Calculated properties

* NbMoRuPt [F-43m]: DFT-PBEsol unit cell volume 244.4 Å³, number of atoms in the cell 16
* Ga5AlZnAgHf4 [P-1]: DFT-PBE unit cell volume (Z = 1) 208.1 Å³, volume per atom 17.34 Å³